Calculated properties

| crystal | functional | remark | interface spacing [Å] |
|---|---|---|---|
| Ni(111)/rock salt-type LiF(001) interface | r2SCAN+rVV10 | - | 2.60 |
| In(101)/fluorite-type SrF2(110) interface | r2SCAN+rVV10 | - | 2.91 |
| Ga(010) on HfO2(110) (polar orthorhombic hafnia structure) | r2SCAN+rVV10 | - | 1.98 |
| Co(0001) on Zr-ended CaZrO3(010) (orthorhombic perovskite structure) | r2SCAN+rVV10 | - | 1.60 |
| Fe(110)/ZrO2(111) (baddeleyite type) interface | r2SCAN+rVV10 | - | 1.34 |
| TiAl(101)/rock salt-type MgO(001) interface | r2SCAN+rVV10 | - | 2.44 |
| Pd(111)/fluorite-type CaF2(110) interface | r2SCAN+rVV10 | - | 2.58 |
| Hf(0001)/orthorhombic perovskite-type LaScO3(100) interface | r2SCAN+rVV10 | - | 1.45 |
| Nb(110)/In2O3(110) (bixbyite type) interface | r2SCAN+rVV10 | - | 1.30 |
| Sc(0001)/rock salt-type TiC(110) interface | r2SCAN+rVV10 | - | 1.80 |
| Ti(0001)/rhombohedral perovskite-type LaAlO3(11−20) interface | r2SCAN+rVV10 | the interface didn't stay intact | 1.04 |
| In(101)/Sr-terminated orthorhombic perovskite-type SrHfO3(101) interface | r2SCAN+rVV10 | - | 2.76 |